Computed values

Q: What does HSEsol give for NiGe (No. 198)?
A: The unit cell volume (8 atoms) is 98.50 Å³.

Q: What does LDA give for CuGaS2 (P63/mmc)?
A: The unit cell volume is 148.6 Å³ and the number of formula units Z is 2.

Q: What does r2SCAN+rVV10 give for rhombohedral La2NiMnO6?
A: The conventional cell volume (hexagonal axes, 30 atoms) is 342.9 Å³ and the volume per atom is 11.43 Å³.

Q: What does rVV10 give for Zn2Al2Se3Te2 (P-3m1)?
A: The unit-cell volume is 236.3 Å³ and the number of formula units Z is 1.

Q: What does r2SCAN+rVV10 give for inverse perovskite Ba3PbO?
A: The cell volume (5 atoms) is 162.2 Å³.

Task: estimate the r2SCAN+rVV10 result for K2AuSb (Cmcm).
Answer: unit-cell volume 525.8 Å³, number of atoms in the cell 16 and volume per atom 32.86 Å³

Task: estimate the r2SCAN result for Zn3In3Al4SnSbN12 (No. 1).
Answer: volume of the unit cell (24 atoms) 304.1 Å³ and volume per atom 12.67 Å³

Q: What does r2SCAN+rVV10 give for Sn2GeSi5 (No. 156)?
A: The conventional cell volume (16 atoms) is 378.4 Å³ and the volume per atom is 23.65 Å³.

Task: estimate the PBEsol result for Al2InGa3PAs5 (No. 146).
Answer: unit cell volume (hexagonal axes) 832.8 Å³ and number of atoms in the cell 36

Task: estimate the PET-OMAD-S (machine-learned potential) result for CaLiSb2 (No. 139) (remark: doubtful: it relaxed to a cell whose proportions differ from the given one's by over 8%).
Answer: volume of the unit cell 406.0 Å³ and number of atoms in the cell 16

Task: estimate the SevenNet-0 (machine-learned potential) result for WGeSi (No. 8).
Answer: volume of the unit cell (18 atoms) 262.3 Å³

Q: What does vdW-DF-cx give for Mg6PdIn2 (No. 189)?
A: The volume of the unit cell is 193.2 Å³ and the number of formula units Z is 1.

Task: estimate the PBEsol result for Co5PtAl6 (Cmmm).
Answer: volume of the conventional unit cell 283.3 Å³ and number of atoms in the cell 24

Task: estimate the r2SCAN result for TlIO3 (R3m).
Answer: conventional cell volume (hexagonal axes) 278.4 Å³ and number of formula units Z 3

Task: estimate the PBE result for L12 MnPd3 (Pm-3m).
Answer: volume of the unit cell (4 atoms) 60.28 Å³ and volume per atom 15.07 Å³

Q: What does OFR2 give for CoPdNi2N (No. 123)?
A: The unit cell volume (Z = 1) is 53.11 Å³ and the volume per atom is 10.62 Å³.